Computed values

PET-MAD-S 1.6 (machine-learned potential) predicts that HgZnSe2 (space group Cm) (at 1 GPa) (remark: without LO-TO splitting) has a highest optical phonon frequency at Γ of 219 cm^-1. DFT-r2SCAN gives Pd7Ga (space group Fm-3m) (on the lattice of Pd7Sn) (remark: without LO-TO splitting) a highest optical phonon frequency at Γ of 215 cm^-1. DFT-HSE06 predicts that Ba₂SrWO₆ (space group Fm3̄m) (same cell size and shape as Ba₂CaWO₆) (remark: without LO-TO splitting) has a highest optical phonon frequency at Γ of 929 cm^-1. DFT-r2SCAN predicts that HfTiCu (space group I4mm) (uniaxial [100] strain of +3%) (remark: without LO-TO splitting) has a highest optical phonon frequency at Γ of 247 cm^-1. DFT-r2SCAN gives Rb₄(O₂)₃ (space group P1) (remark: without LO-TO splitting) a highest optical phonon frequency at Γ of 1085 cm^-1. SevenNet-0 (machine-learned potential) gives Na₂AcScSe₄ (space group P2/m) (remark: without LO-TO splitting) a highest optical phonon frequency at Γ of 198 cm^-1. DFT (LDA) gives SrHOI (space group P63mc) (at 6 GPa) (remark: without LO-TO splitting) a highest optical phonon frequency at Γ of 3536 cm^-1. MACE-MPA-0 (machine-learned potential) gives HfZrSbN (space group P6̄m2) (remark: without LO-TO splitting) a highest optical phonon frequency at Γ of 405 cm^-1.